Computed values

Cl6RbSnV [P312, #149]
functional: r2SCAN+U+rVV10
in-plane (ab) hole effective mass: 1.7 m₀
hole effective mass along [001]: 12 m₀

breyite (CaO3Si)
functional: r2SCAN
hole band mass in a direction inclined at 37° to [100]: 1.1 m₀
effective mass of holes at 37° to the ac-plane normal: 37 m₀

C2NaO6Rh [R-3, #148]
functional: r2SCAN
in-plane (ab) hole effective mass: 5.5 m₀
hole effective mass along [001]: 15 m₀

O2SSm2 [P-3m1, #164]
functional: r2SCAN
in-plane (ab) hole effective mass: 0.92 m₀
hole effective mass along [001]: 3.8 m₀

BaMnS3Sr [Pnma, #62]
functional: r2SCAN+rVV10
hole effective mass along [001]: 2.9 m₀
hole effective mass along the a axis: 4.3 m₀
hole effective mass along the b axis: 17 m₀

Fe2O13Ru2Sr8 [C2/m, #12]
functional: r2SCAN+U
mh* (8° from c): 37 m₀

AgCaO9P3 [P-1, #2]
functional: r2SCAN
effective hole mass 21° away from the [01−1] direction: 6.2 m₀
effective hole mass 17° away from the [011] direction: 8.3 m₀
mh at 7° to the (100) plane normal: 20 m₀

LaSe2 [Pma2, #28]
functional: r2SCAN+rVV10
hole effective mass along the a axis: 0.10 m₀
hole effective mass along the b axis: 0.27 m₀